{"compound": "tetragonal NbAs (103) on an orthorhombic Ni3B (011) substrate", "method": "r2SCAN+rVV10", "work of separation [J/m²]": 3.11, "shortest distance across [Å]": 2.22, "contact potential [eV]": 0.01}